Calculated properties

Calculations on cubic CoTi (Pm-3m) with WC (remark: not the ground state; doubtful) yield a total magnetic moment per formula unit of 0.69 μB.
Calculations on monoclinic Sr3Ti4Cr2O15 (C2) with r2SCAN (remark: another spin order may be lower) yield a total magnetic moment per formula unit of 4.01 μB.
Calculations on trigonal Fe2Sn (P-3m1) with rMGGAC (remark: another spin order may be lower) yield a total magnetic moment per formula unit of 5.31 μB.
With r2SCAN+U, we obtain for CoSnF6 (R-3) a total magnetic moment per formula unit of 0.00 μB.
With HSEsol, we obtain for orthorhombic K2AgBi (Cmcm) a total magnetic moment per formula unit of 0.00 μB.
With PBEsol, we obtain for orthorhombic HFeO2 (Pmn21) (remark: other calculations of this phase find no net moment) a total magnetic moment per formula unit of 1.0 μB.
Calculations on cubic LiMn3Pt4Sn4 (P-43m) with LDA (remark: another spin order may be lower) yield a total magnetic moment per formula unit of 10.71 μB.
With HSE06, we obtain for monoclinic NiAu2 (C2/m) (remark: another spin order may be lower) a total magnetic moment per formula unit of 0.93 μB.
Calculations on tetragonal SrPtH3 (I4/mcm) with r2SCAN yield a total magnetic moment per formula unit of 0.00 μB.
With TM, we obtain for orthorhombic Ag2FeSnS4 (Fmm2) a total magnetic moment per formula unit of 0.00 μB.
Calculations on Rb2NaInBr6 (Fm-3m) with r2SCAN+rVV10 yield a total magnetic moment per formula unit of 0.00 μB.
Calculations on monoclinic MgCdZnO3 (P21/m) with r2SCAN yield a total magnetic moment per formula unit of 0.00 μB.
With r2SCAN, we obtain for Rb2KYF6 (R-3) a total magnetic moment per formula unit of 0.00 μB.
With r2SCAN, we obtain for rhombohedral NaLiSc2O4 (R-3m) a total magnetic moment per formula unit of 0.00 μB.
Calculations on AgFePdF6 (Pmma) with r2SCAN+U yield a total magnetic moment per formula unit of 0.00 μB.
Calculations on UNI (P4/nmm) with LDA (VWN) yield a total magnetic moment per formula unit of 2.00 μB.